Calculated properties

According to r²SCAN, CaSeO4 (calcium selenate) (#31) has a softest optical mode frequency at q = 0 (negative if unstable) of 81.81 1/cm, an average lattice thermal conductivity at 300 K of 1.717 W/(m·K) and a directionally averaged lattice thermal conductivity at 300 K without isotope scattering of 1.721 W/(m·K). According to GGA-PBEsol, GaNb2TiC3 (#160) has a softest optical mode frequency at q = 0 (negative if unstable) of 36.86 1/cm. According to GGA-PBEsol, SrZnAs (C2/m) has a softest optical mode frequency at q = 0 (negative if unstable) of 92.43 1/cm. According to r²SCAN+D3(BJ), GeZr4S3Se7 (#156) has a softest optical mode frequency at q = 0 (negative if unstable) of 14.32 1/cm. According to PET-MAD-S 1.6 (machine-learned potential), InV2 (#139) has a softest optical mode frequency at q = 0 (negative if unstable) of 173.4 1/cm. According to GGA-PBEsol, InSc2N3 (#164) (+1% uniaxial strain parallel to [0001]) has a softest optical mode frequency at q = 0 (negative if unstable) of 115.5 1/cm, an average lattice thermal conductivity at 300 K of 11.87 W/(m·K), a basal-plane (⊥ c) lattice thermal conductivity at T = 300 K of 13.14 W/(m·K), a κL,c(300 K) of 9.332 W/(m·K) and a directionally averaged lattice thermal conductivity at 300 K without isotope scattering of 11.88 W/(m·K). At the r²SCAN level, Sc3GaAlN5 (R3m) (+1.5% uniaxial strain along [0001]) shows a softest optical mode frequency at q = 0 (negative if unstable) of 61.32 1/cm, a ⟨ε∞⟩ of 5.848, an orientationally averaged refractive index in the long-wavelength limit of 2.418 and an optical birefringence (extraordinary minus ordinary) of -0.062. According to optPBE-vdW, PtSSe (C2/m) (+2.4% biaxial strain in the (100) plane) has a softest optical mode frequency at q = 0 (negative if unstable) of 91.62 1/cm. At the PET-MAD-S 1.6 (machine-learned potential) level, SrMgAl4 (P6/mmm) (+2% uniaxial strain along [11-20], other dimensions held) shows a softest optical mode frequency at q = 0 (negative if unstable) of 101.7 1/cm. According to PET-MAD-S 1.6 (machine-learned potential), Hg3S2Se (#44) (lattice parameters set to Cd3S2Se values) has a softest optical mode frequency at q = 0 (negative if unstable) of 18.44 1/cm. According to HSE, SrAlGaB2O7 (R3) has a softest optical mode frequency at q = 0 (negative if unstable) of 31.47 1/cm. At the r²SCAN level, L21 SnCo2Sc (under an applied pressure of 5 GPa) shows a softest optical mode frequency at q = 0 (negative if unstable) of 199.4 1/cm. According to PET-OMAD-S (machine-learned potential), Co2LaGe2 (#139) has a softest optical mode frequency at q = 0 (negative if unstable) of 96.11 1/cm. According to HSE, VCs2I3F (#71) (+3% uniaxial strain parallel to [010]) has a softest optical mode frequency at q = 0 (negative if unstable) of -42.14 1/cm. According to GGA-PBEsol, GaIn4As3Sb2 (#160) (under biaxial strain of +1.5% in the (11-20) plane) has a softest optical mode frequency at q = 0 (negative if unstable) of 26.11 1/cm. According to HSE, rutile VO2 (P42/mnm) (+0.75% biaxial strain in the (110) plane) (remark: doubtful: the result may have an error that comes from the set-up or the analysis) has a softest optical mode frequency at q = 0 (negative if unstable) of -217.9 1/cm. According to PET-OMat-S (machine-learned potential), ordered Zn0.5Hg0.5Te (#31) (under an applied pressure of 1 GPa) has a softest optical mode frequency at q = 0 (negative if unstable) of 20.50 1/cm. According to GGA-PBEsol, full-Heusler SnFe2Ti (shear strain of +5.4% between the [001] and [110] directions) has a softest optical mode frequency at q = 0 (negative if unstable) of 227.7 1/cm. At the GGA-PBEsol level, Ga3V2 (#12) shows a softest optical mode frequency at q = 0 (negative if unstable) of 116.7 1/cm. At the r²SCAN level, ordered Sc0.5In0.5N (#156) shows a softest optical mode frequency at q = 0 (negative if unstable) of 126.3 1/cm, an average lattice thermal conductivity at 300 K of 65.14 W/(m·K), a basal-plane (⊥ c) lattice thermal conductivity at T = 300 K of 74.13 W/(m·K), a κL,c(300 K) of 47.17 W/(m·K) and a directionally averaged lattice thermal conductivity at 300 K without isotope scattering of 65.46 W/(m·K). At the MACE-MPA-0 (machine-learned potential) level, Pb2RuNaO6 (#146) shows a softest optical mode frequency at q = 0 (negative if unstable) of 66.47 1/cm. According to GGA-PBEsol, Ru2WNbTa2 (#65) has a softest optical mode frequency at q = 0 (negative if unstable) of 101.9 1/cm, an electron-phonon coupling strength λ of 0.535 and an electronic MFP λe (T = 300 K) of 6.754 nm. At the r²SCAN level, AlMoNbTi (#99) (shear strain of +5.4% between the [001] and [110] directions) shows a softest optical mode frequency at q = 0 (negative if unstable) of 156.0 1/cm. At the r²SCAN level, TiIr7 (Fm-3m) shows a softest optical mode frequency at q = 0 (negative if unstable) of 102.1 1/cm. At the SevenNet-0 (machine-learned potential) level, HfSc2O (#65) shows a softest optical mode frequency at q = 0 (negative if unstable) of 122.0 1/cm. According to PET-MAD-S 1.6 (machine-learned potential), CdHg3Se2Te2 (#160) has a softest optical mode frequency at q = 0 (negative if unstable) of 16.13 1/cm. At the r²SCAN level, Mg5S4Te (I-4m2) (+2% biaxial strain in the (001) plane) shows a softest optical mode frequency at q = 0 (negative if unstable) of 57.21 1/cm, a ⟨ε∞⟩ of 4.098, an orientationally averaged refractive index in the long-wavelength limit of 2.024 and an optical birefringence (extraordinary minus ordinary) of -0.006. According to PET-OMAD-S (machine-learned potential), Zn2YGe (#123) ((001) biaxial strain, ε∥ = +2.4%, ε⊥ = 0) has a softest optical mode frequency at q = 0 (negative if unstable) of 38.75 1/cm. According to HSE, Ni5Zr (#65) has a softest optical mode frequency at q = 0 (negative if unstable) of 133.3 1/cm. According to GGA-PBEsol, Ag5Sc (#189) has a softest optical mode frequency at q = 0 (negative if unstable) of 74.21 1/cm, a basal-plane ρe-ph at 300 K of 18.61 μΩ·cm, a phonon-limited electrical resistivity ρc at 300 K of 10.90 μΩ·cm, an electron-phonon coupling strength λ of 0.318 and an electronic MFP λe (T = 300 K) of 9.730 nm. According to PET-OMat-S (machine-learned potential), chalcopyrite Ga0.5Al0.5N (under biaxial strain of -0.75% in the (001) plane) has a softest optical mode frequency at q = 0 (negative if unstable) of 211.0 1/cm, an average lattice thermal conductivity at 300 K of 85.97 W/(m·K), a basal-plane (⊥ c) lattice thermal conductivity at T = 300 K of 83.63 W/(m·K), a κL,c(300 K) of 90.63 W/(m·K) and a directionally averaged lattice thermal conductivity at 300 K without isotope scattering of 90.40 W/(m·K). According to HSE, NiPt (#166) has a softest optical mode frequency at q = 0 (negative if unstable) of 135.0 1/cm.